Computed values

r2SCAN meta-GGA predicts that Zn2Mo3O8 (P63mc) has a temperature coefficient of the valence band edge at room temperature (fixed lattice) of 0.54 meV/K, a ZPR_v at fixed lattice constants of 334 meV and an electron–phonon renormalisation of the valence band maximum at room temperature with fixed lattice parameters of 417 meV. r2SCAN meta-GGA gives YAgO2 (P63/mmc) a temperature coefficient of the valence band edge at room temperature (fixed lattice) of 0.10 meV/K, a ZPR_v at fixed lattice constants of 171 meV and an electron–phonon renormalisation of the valence band maximum at room temperature with fixed lattice parameters of 179 meV. r2SCAN meta-GGA predicts that BaZr(BO3)2 (R-3) has a temperature coefficient of the conduction band edge at room temperature (fixed lattice) of -0.41 meV/K, a ZPR_c at fixed lattice constants of -291 meV and a conduction band edge shift at room temperature (fixed lattice) of -372 meV. r2SCAN meta-GGA predicts that ordered CaSe0.5S0.5 (R-3m) has a temperature coefficient of the conduction band edge at room temperature (fixed lattice) of -0.11 meV/K, a ZPR_c at fixed lattice constants of -57 meV and a conduction band edge shift at room temperature (fixed lattice) of -73 meV. r2SCAN meta-GGA predicts that wurtzite GaAs has a temperature coefficient of the valence band edge at room temperature (fixed lattice) of 0.12 meV/K, a ZPR_v at fixed lattice constants of 18 meV and an electron–phonon renormalisation of the valence band maximum at room temperature with fixed lattice parameters of 43 meV.